[derived from diffusion Monte Carlo on cohesion (with LDA's fixed nodes) and from the RPA on formation and cohesion (on r²SCAN's orbitals)] AlAsO4 (space group I-4, no. 82): cohesive-energy deficit in the random-phase approximation (RPA) = 0.27 eV per atom